DFT results

GaCuC4N4 [#215], +1.5% uniaxial strain along [111], other dimensions held by DFT-PBEsol => lowest zone-center optical phonon frequency (negative if imaginary) 79.31 cm⁻¹, relative permittivity ε_r (electronic contribution, averaged over directions) 2.878, long-wavelength refractive index n_∞ averaged over polarisation directions 1.696, n_e − n_o 0.010
Cs3IO5 [#63], chlorine on the oxygen site, site 8g at 0.19 0.75 0.25 by r²SCAN with HSE06 band edges => (+/0) donor level above the valence band 1.48 eV, donor ionization energy (+/0) 2.50 eV, acceptor ionization energy (0/-) 2.44 eV, (0/-) acceptor level below the conduction band 1.54 eV
Pd3GaSn [P21/m], 119Sn Mössbauer spectrum by DFT-r2SCAN => δ(Sn) relative to CaSnO3 or SnO2 1.81 mm/s, QS(Sn) 1.02 mm/s, electric field gradient V_zz at Sn -12.3 ×10²¹ V/m², EFG asymmetry parameter η at the Sn site 0.10
YbGa2Al2 [I4/mmm] by DFT-r2SCAN => V/N 19.0 Å³/atom
α-WSnO4, temperature: 900, bands: hse06, carriers: electrons, doping: 19 by AMSET without the carriers' screening of phonons (r²SCAN's bands fitted to HSE06's, with spin-orbit coupling) => AMSET electron drift mobility at T = 900 K 1 cm²/Vs, electron mobility μ_e at 900 K along the second-highest-mobility axis (AMSET) 1 cm²/Vs, relative contribution of polar optical phonons to electron scattering in the pure crystal at 900 K 88 %, 1/τ_POP (electrons, pure crystal, 900 K) 796.6 per ps, electron drift mobility μ computed using AMSET at a carrier density of 10¹⁹ cm⁻³ and 900 K 1 cm²/Vs, electrical conductivity σ calculated with AMSET for 10¹⁹ cm⁻³ electron doping at 900 K 2 S/cm
Al2Te4O11(111) [#7] by DFT-r2SCAN (remark: perhaps lowered by a distortion) => surface energy γ 0.62 J m-2
Cu3S2 [#8] by DFT-r2SCAN => ρ × λ (worst axis) 29.3 ×10⁻¹⁶ Ω m²
ordered W0.5Mo0.5B [#26] by DFT-r2SCAN => mean atoms-in-molecules (AIM) basin volume for W 13.0 Å^3, mean atoms-in-molecules (AIM) basin volume for Mo 12.3 Å^3, mean atoms-in-molecules (AIM) basin volume for B 8.0 Å^3
MgSc2S4 [Fd-3m], (100) surface by DFT-r2SCAN => surface energy γ 0.62 J m-2
TlFeS2 [C2/m] by DFT-r2SCAN => constant-volume specific heat (Cv, 298 K) 0.283 kJ/(kg K)
WNaKS4 [#11] by r²SCAN+rVV10 shifted to the HSE06 gap => zero-frequency electronic refractive index 2.27, electronic dielectric constant 5.13, n(589 nm) 2.47, long-wavelength birefringence 0.032, Δn(589 nm) 0.068, threshold energy for direct absorption of 1 per micrometer 2.85 eV
CsLiSO3·2H2O [#8] by DFT-r2SCAN (remark: signs depend on the cell's orientation) => electro-optical coefficient r13 0.71 pm/V, electro-optical coefficient r51 0.59 pm/V, electro-optical coefficient r31 0.36 pm/V, electro-optical coefficient r53 0.26 pm/V
Sn2Hf6P [#189] by DFT-r2SCAN => formation enthalpy -0.66 eV/atom
Hg3Fe10Mn4 [#115] by DFT-r2SCAN => maximum magnetic moment on an individual atom 3.75 μ_B, spontaneous magnetization 0.00 T, Fermi-level spin polarization magnitude 0.00 %, energetic preference for ferromagnetism over the lowest-lying alternative ordering -39 meV per magnetic atom
Mn2ScS4 [P41] by r²SCAN shifted to the HSE06 gap => RI at 589 nm (polarization ⊥ c) 3.09, RI at 589 nm (along c) 3.62
PdGeS3 [C2/m], Cr on Pd's site by r²SCAN+rVV10 with HSE06 band edges (remark: further charges may be stable) => PL FWHM (300 K, electron capture, initial charge +1) 0.38 eV